First-principles data

tetragonal Mn2B (I4/mcm) by revPBE => unit cell volume 108.6 Å³, number of atoms in the cell 12
Cu3(BO3)2 (P-62m, no. 189) by r2SCAN+U => unit cell volume (11 atoms) 176.2 Å³
CsTlCu2Br3Cl (P1, no. 1) by DFT (r2SCAN) => conventional cell volume 272.7 Å³, number of formula units Z 1, volume per atom 34.08 Å³
CaCoF4 (Cmmm, no. 65) by PET-OMat-S (machine-learned potential) => cell volume V 169.8 Å³, number of formula units Z 2, volume per atom 14.15 Å³